First-principles data

formula	space group	method	result
BaCoIO₆	#149	r²SCAN	me* (DOS) 3.8 m₀; effective density of states in the conduction band at room temperature 1.8e+20 cm⁻³; energy offset of the second conduction band from the first 0.48 eV; effective hole mass 14 m₀; m*_DOS,h 18 m₀; hole effective density of states (Nv) at room temperature 1.9e+21 cm⁻³
Hf₂ZrCo₂	#127	r²SCAN	volume 17.3 Å³ per atom